First-principles data

crystal, space group, case, functional, result
Sc3RuPd2Ga3, P-62m, 99Ru Mössbauer spectrum, r2SCAN, chemical isomer shift of Ru relative to ruthenium metal -0.37 mm/s; ruthenium nuclear quadrupole coupling e²Qq 0.77 mm/s; electric field gradient V_zz at Ru 9.95 ×10²¹ V/m²; quadrupole asymmetry parameter for ruthenium 0.00
Gd2Ti2O7, Cmc21, "(100) surface, ending in Gd2Ti2O7 over Gd2Ti2O7", r2SCAN, surface formation energy 1.29 J m⁻²